According to r2SCAN+rVV10, the Fd-3m MgAl2O4 (110)/P42/mnm IrO2 (100) interface (remark: an idealized interface; this method failed its lab check) has an inverse interface capacitance with relaxed ions of -0.2 m²/F and an added equivalent oxide thickness with relaxed ions of -0.1 Å.

At the r2SCAN+rVV10 level, the Pnma SrHfO3 (010)/Fm-3m Au (100) interface (remark: an idealized interface; this method failed its lab check) shows an inverse interface capacitance with relaxed ions of 0.0 m²/F and an added equivalent oxide thickness with relaxed ions of 0.0 Å.

At the r2SCAN+rVV10 level, Pca21 ZrO2(110) on Fm-3m Au(110) (remark: an idealized interface; this method failed its lab check) shows an inverse interface capacitance with relaxed ions of 1.8 m²/F and an added equivalent oxide thickness with relaxed ions of 0.6 Å.

At the r2SCAN+rVV10 level, the Pnma SrHfO3 (001)/Pm-3m NiAl (110) interface (remark: an idealized interface; this method failed its lab check) shows an inverse interface capacitance with relaxed ions of 0.9 m²/F and an added equivalent oxide thickness with relaxed ions of 0.3 Å.